MgSnP2O7 [P-1] by DFT (r2SCAN) => bulk over shear modulus 1.56, longitudinal sound speed 5.33 km/s, transverse sound speed 3.13 km/s, mean sound speed 3.47 km/s, Debye temperature 444 K, minimum lattice thermal conductivity 1.2 W/(m K)